First-principles data

Formula  Symmetry  Theory  Bulk modulus [GPa]  observed
hemusite (MoSnCu₆S₈)  -  r2SCAN  64  -
Ag₄SbSe₅  I4/m, no. 87  r2SCAN  69  -
PtPdSr₆Ba₂  Fm-3m, no. 225  r2SCAN  20  -
MnO  P6₃/mmc, no. 194  r2SCAN+U  159  MnO (manganosite, Fm-3m): bulk modulus = 144 GPa (isothermal, static compression)
Ga₆Zr₁₀C  P-31m, no. 162  r2SCAN  118  -
hedenbergite (FeCaSi₂O₆)  -  HSE06, Reuss's bound, as under hydrostatic pressure  100  bulk modulus = 119 GPa (hedenbergite, powder, isothermal, pressure derivative assumed 4, static compression)
C₇H₆N₂O₈  C2, no. 5  r2SCAN+rVV10  19  -
CrRbP₂Se₅S₂  C2, no. 5  r2SCAN+rVV10  22  -
ZrSi₂C₃  Cm, no. 8  r2SCAN  189  -
NiY₂BaO₅  Immm, no. 71  r2SCAN+U  144  -
skutterudite CoAs₃  -  r2SCAN  124  bulk modulus = 101 GPa (skutterudite)
La2Mn2O3S2  I4/mmm  r2SCAN  88  -
ZrTiZn2  P4/mmm  r2SCAN  119  -
PtPd₃B₂  Pm, no. 6  r2SCAN  195  -
LaOs4As12  Im-3  r2SCAN  145  -
Sc₄GeS₂  Cmcm, no. 63  r2SCAN  95  -